Computed values

Compound & Space group & System & Method & Result \\
\hline
ZnAu2F8 & P4/mcc & - & r²SCAN & hole mass (in the ab plane) 2.8 m_e; hole mass (along c) 2.3 m_e \\
Zn3InAlSe6 & No. 146 & - & r2SCAN+rVV10 and r2SCAN & strongest Raman line 133 cm-1; strongest Raman line percent of area 40; strongest Raman line efficiency 1200 ×10⁻⁹ per cm per sr; total Raman efficiency 2900 ×10⁻⁹ per cm per sr; mean electronic permittivity 6.25 \\
Rb2TcBr5Cl & No. 107 & - & r2SCAN + SOC & magnetic anisotropy constant 0.33 MJ/m³; magnetic anisotropy energy 0.57 meV per magnetic atom \\
YGaO3 & P63/mmc & - & r²SCAN & nearest neighbours (Ga–O) 1.88 Å; nearest neighbours (Y–O) 2.27 Å \\
KNa2OsO5 & Immm & - & HSE06 & calculated band gap 0.00 eV \\
KLiPtBr6 & No. 149 & - & r2SCAN+rVV10 shifted to the HSE06 gap & refractive index at long wavelengths 2.05; electronic permittivity 4.19; refractive index at 589 nm 2.21; birefringence at long wavelengths 0.067; birefringence at 589 nm 0.112; Abbe number 6.2 \\
Sc2Ni3Pt3 & Pmmm & (010) surface, ending in Ni2Pt2 over Sc2NiPt & r²SCAN & work function 4.76 eV \\
wolframite-type indium tantalate & - & valence-band holes & HSE06 + SOC & Seebeck coefficient at 300 K (doping 1e+18 per cm³) 689 μV/K; Seebeck coefficient at 300 K (doping 1e+19 per cm³) 491 μV/K; Seebeck coefficient at 300 K (doping 1e+20 per cm³) 301 μV/K; Seebeck coefficient at 300 K (doping 1e+21 per cm³) 155 μV/K \\
Ca2AuSn & No. 38 & - & r²SCAN & mean interband ε2 from 800 to 2500 nm 16 \\
Cs2CrBr2Cl4 & Fmmm & - & r2SCAN+U+rVV10 & quadrupole coupling size (Cr) 15.5 MHz; highest NQR line (Cr) 8.02 MHz; field gradient Vzz (Br) -25.8 ×10²¹ V/m²; field gradient's asymmetry (Br) 0.25; quadrupole coupling size (Br) 192 MHz; highest NQR line (Br) 97.1 MHz \\
wurtzite BeTe & P63mc & - & HSE06+D3 & energy of formation -0.44 eV per atom \\
LaCrTeO6 & P-31c & temperature: 300 & HSE06 & share of the heat-carrying phonons' scattering that is by four-phonon collisions at 300 K by the Boltzmann equation in HSE06 4.9 %; free path beyond which half of the heat is carried at 300 K by the Boltzmann equation in HSE06 25.6 nm \\
CoTaTe2 & No. 156 & at T = 600 K & r2SCAN+rVV10 & cubic forces at classical thermal displacements percent of harmonic 22; four phonon percent of heat carrying phonons scattering 6; tunnelling percent of conductivity 1 \\
TaGa2Ge2 & No. 5 & - & r²SCAN & density 9.20 g/cm³; energy above competing phases 102 meV/atom; cohesive energy 4.34 eV/atom; states at Fermi level 0.35 per eV per atom \\
ordered In2.5Al0.5N2Sb & No. 156 & - & HSE06 & density of states within about 0.4 eV of the Fermi level 0.173 states/eV per atom \\
ordered NaLiMg0.5Zn0.5Te2 & No. 8 & under uniaxial strain of +1.2% in the [010] direction & r2SCAN+rVV10 & mean electron mass 0.20 electron masses \\